{"compound": "rock-salt SrS", "space_group": "Fm-3m", "method": "PBEsol", "unit-cell volume (Z = 4) [Å³]": 212.8}
{"compound": "KCa2NpO6", "space_group": "R3", "method": "r²SCAN", "unit-cell volume (hexagonal axes, 30 atoms) [Å³]": 475.2}